the study of a defect (r²SCAN+rVV10, against HSE06's band edges) run on Bi₂Sr₃Se₆ (R-3m), Mg substituting for Bi finished: ΔHf of the defect at EF = E_VBM + Eg/2 in its most favorable growth limit = 0.52 eV